Computed values

Task: estimate the r2SCAN meta-GGA result for Ni5Pt6As (Immm, orthorhombic).
Answer: As 4p PDOS per atom integrated over occupied states 3.4 and DOS-weighted average of E − EF over occupied As 4p states -5.75 eV

Task: estimate the HSE06 hybrid DFT result for a missing Zn atom (v_Zn) in Zn5Se4S (R3m, rhombohedral) (position 3a, x/a = 0, y/b = 0, z/c = 0.2).
Answer: (2+/0) CTL above the VBM 0.28 eV, (2+/0) CTL below the CBM 2.17 eV, acceptor ionization energy (0/1−) 0.57 eV, (0/1−) CTL below the CBM 1.88 eV, (1−/2−) CTL above the VBM 0.89 eV and (1−/2−) CTL below the CBM 1.56 eV

Q: What does r²SCAN + SOC give for Li2ZrSn3S6 (C2/m, monoclinic)?
A: The valence-band spin splitting Δv is 0.00 meV, the valence-band spin-splitting coefficient α is 0.00 eV Å, the spin-splitting energy ΔE (CB) is 0.00 meV and the spin-splitting parameter α of the conduction band is 0.00 eV Å.

Q: What does HSE06 hybrid DFT give for Sn5GeSi4C2 (Cm)?
A: The alloy formation enthalpy from the Imm2 parent compounds Ge3Si2C and Sn3Si2C is 50.42 meV per atom.

Task: estimate the r²SCAN+rVV10 result for a Fm-3m CoSi2(110)/P63/mmc MoTe2(0001) stack.
Answer: shortest interfacial contact distance 2.51 Å and interface dipole potential step ΔV 0.700 eV

Q: What does r2SCAN meta-GGA give for Ca3Si2O6(OH)2·2H2O (Cc, monoclinic)?
A: The elastic stiffness C46 is -4.6 GPa.

Task: estimate the r2SCAN meta-GGA result for VMn2Rh (P4/mmm).
Answer: d ln μ/d ln V of the magnetic moment μ 0.75 and bulk modulus −V(∂P/∂V) 147 GPa

Q: What does r²SCAN + SOC give for Au2SnS3 (Cmc21, orthorhombic)?
A: The thermopower S (undoped, a direction, 900 K) is -132 μV/K, the thermopower S (undoped, b direction, 900 K) is -526 μV/K and the Seebeck tensor component Scc at 900 K without doping is 175 μV/K.